{"formula": "Cd2Pb2BiAs3", "sg": "C2", "xc": "DFT (r2SCAN)", "unit cell volume [Å³]": 513.6, "number of formula units Z": 2, "volume per atom [Å³]": 32.10}
{"formula": "Pt4Cu", "sg": "I4/mmm, #139", "xc": "DFT (r2SCAN)", "cell volume (Z = 2) [Å³]": 145.6, "volume per atom [Å³]": 14.56}